Sc3Mg2 (P4/mmm) by DFT (r2SCAN) => plasma energy 2.46 eV, r.m.s. Fermi speed 2.41 ×10⁵ m/s, ρ$_{0λ}$ product 22.6 ×10⁻¹⁶ Ω m², minimum plasma frequency 1.03 eV, maximum plasma frequency 2.92 eV, product of bulk resistivity and mean free path (ρ$_{0λ}$) along the optimal axis 16.4 ×10⁻¹⁶ Ω m²
ordered LaZn$_2$Sn$_{0.5}$Ge$_{1.5}$ (P-4m2) by DFT (r2SCAN) => plasma energy 4.61 eV, r.m.s. Fermi speed 7.61 ×10⁵ m/s, ρ$_{0λ}$ product 19.5 ×10⁻¹⁶ Ω m², minimum plasma frequency 1.77 eV, maximum plasma frequency 5.51 eV, product of bulk resistivity and mean free path (ρ$_{0λ}$) along the optimal axis 14.0 ×10⁻¹⁶ Ω m²
FeCo$_5$Zn$_2$B$_2$ (P4/mbm) by DFT (r2SCAN) => plasma energy 2.44 eV, r.m.s. Fermi speed 2.30 ×10⁵ m/s, ρ$_{0λ}$ product 21.1 ×10⁻¹⁶ Ω m², minimum plasma frequency 1.81 eV, maximum plasma frequency 3.37 eV, product of bulk resistivity and mean free path (ρ$_{0λ}$) along the optimal axis 11.7 ×10⁻¹⁶ Ω m²
Mg$_3$ZnAl (C2/m) by DFT (r2SCAN) => plasma energy 6.26 eV, r.m.s. Fermi speed 9.46 ×10⁵ m/s, ρ$_{0λ}$ product 12.5 ×10⁻¹⁶ Ω m², minimum plasma frequency 5.70 eV, maximum plasma frequency 6.83 eV, product of bulk resistivity and mean free path (ρ$_{0λ}$) along the optimal axis 11.0 ×10⁻¹⁶ Ω m²
TaNi$_9$Ga$_2$ (P4/mmm) by DFT (r2SCAN) => plasma energy 2.42 eV, r.m.s. Fermi speed 2.27 ×10⁵ m/s, ρ$_{0λ}$ product 25.2 ×10⁻¹⁶ Ω m², minimum plasma frequency 2.10 eV, maximum plasma frequency 2.56 eV, product of bulk resistivity and mean free path (ρ$_{0λ}$) along the optimal axis 21.8 ×10⁻¹⁶ Ω m²
LaMgIn (P-62m) by DFT (r2SCAN) => plasma energy 1.11 eV, r.m.s. Fermi speed 3.22 ×10⁵ m/s, ρ$_{0λ}$ product 140 ×10⁻¹⁶ Ω m², minimum plasma frequency 0.83 eV, maximum plasma frequency 1.51 eV, product of bulk resistivity and mean free path (ρ$_{0λ}$) along the optimal axis 81.1 ×10⁻¹⁶ Ω m²
ScPd2Si2 (I4/mmm) by DFT (r2SCAN) => plasma energy 5.38 eV, r.m.s. Fermi speed 5.93 ×10⁵ m/s, ρ$_{0λ}$ product 10.6 ×10⁻¹⁶ Ω m², minimum plasma frequency 4.40 eV, maximum plasma frequency 6.93 eV, product of bulk resistivity and mean free path (ρ$_{0λ}$) along the optimal axis 7.03 ×10⁻¹⁶ Ω m²
VMo$_2$O$_6$ (P4$_2$/mnm) by r2SCAN+U => plasma energy 1.48 eV, r.m.s. Fermi speed 2.18 ×10⁵ m/s, ρ$_{0λ}$ product 53.0 ×10⁻¹⁶ Ω m², minimum plasma frequency 0.92 eV, maximum plasma frequency 1.69 eV, product of bulk resistivity and mean free path (ρ$_{0λ}$) along the optimal axis 41.1 ×10⁻¹⁶ Ω m²
La3Pd2In3 (C2/m) by DFT (r2SCAN) => plasma energy 2.34 eV, r.m.s. Fermi speed 3.08 ×10⁵ m/s, ρ$_{0λ}$ product 30.2 ×10⁻¹⁶ Ω m², minimum plasma frequency 1.99 eV, maximum plasma frequency 2.55 eV, product of bulk resistivity and mean free path (ρ$_{0λ}$) along the optimal axis 26.5 ×10⁻¹⁶ Ω m²
La6Ag5Zn (Immm) by DFT (r2SCAN) => plasma energy 3.80 eV, r.m.s. Fermi speed 4.49 ×10⁵ m/s, ρ$_{0λ}$ product 16.3 ×10⁻¹⁶ Ω m², minimum plasma frequency 3.75 eV, maximum plasma frequency 3.87 eV, product of bulk resistivity and mean free path (ρ$_{0λ}$) along the optimal axis 15.9 ×10⁻¹⁶ Ω m²
Ca$_3$Tl$_2$Pb (Cmmm) by DFT (r2SCAN) => plasma energy 5.29 eV, r.m.s. Fermi speed 8.21 ×10⁵ m/s, ρ$_{0λ}$ product 15.5 ×10⁻¹⁶ Ω m², minimum plasma frequency 4.71 eV, maximum plasma frequency 6.23 eV, product of bulk resistivity and mean free path (ρ$_{0λ}$) along the optimal axis 12.7 ×10⁻¹⁶ Ω m²
Sr$_3$Pt$_4$In$_7$ (C2/m) by DFT (r2SCAN) => plasma energy 3.56 eV, r.m.s. Fermi speed 5.50 ×10⁵ m/s, ρ$_{0λ}$ product 22.7 ×10⁻¹⁶ Ω m², minimum plasma frequency 2.81 eV, maximum plasma frequency 4.66 eV, product of bulk resistivity and mean free path (ρ$_{0λ}$) along the optimal axis 13.7 ×10⁻¹⁶ Ω m²
TiV4Ru5 (P4/mmm) by DFT (r2SCAN) => plasma energy 4.66 eV, r.m.s. Fermi speed 3.55 ×10⁵ m/s, ρ$_{0λ}$ product 9.11 ×10⁻¹⁶ Ω m², minimum plasma frequency 3.92 eV, maximum plasma frequency 4.98 eV, product of bulk resistivity and mean free path (ρ$_{0λ}$) along the optimal axis 7.75 ×10⁻¹⁶ Ω m²
ZrTa$_4$Mn$_5$ (P4/mmm) by DFT (r2SCAN) => plasma energy 4.15 eV, r.m.s. Fermi speed 5.25 ×10⁵ m/s, ρ$_{0λ}$ product 16.5 ×10⁻¹⁶ Ω m², minimum plasma frequency 3.44 eV, maximum plasma frequency 4.47 eV, product of bulk resistivity and mean free path (ρ$_{0λ}$) along the optimal axis 14.7 ×10⁻¹⁶ Ω m²
Ag$_3$Au$_8$Al$_2$ (P2/m) by DFT (r2SCAN) => plasma energy 6.43 eV, r.m.s. Fermi speed 9.72 ×10⁵ m/s, ρ$_{0λ}$ product 12.6 ×10⁻¹⁶ Ω m², minimum plasma frequency 5.69 eV, maximum plasma frequency 7.40 eV, product of bulk resistivity and mean free path (ρ$_{0λ}$) along the optimal axis 9.72 ×10⁻¹⁶ Ω m²
Sc$_5$Co$_4$Sn (P4/mmm) by DFT (r2SCAN) => plasma energy 3.73 eV, r.m.s. Fermi speed 5.37 ×10⁵ m/s, ρ$_{0λ}$ product 20.8 ×10⁻¹⁶ Ω m², minimum plasma frequency 2.21 eV, maximum plasma frequency 4.30 eV, product of bulk resistivity and mean free path (ρ$_{0λ}$) along the optimal axis 15.6 ×10⁻¹⁶ Ω m²